Computed values

r2SCAN+rVV10 predicts that Mo3VS8 [Imm2] has a formation energy of -1.06 eV per atom.
r2SCAN+rVV10 gives Cu2MoTe5 [P1] a formation energy of -0.10 eV per atom.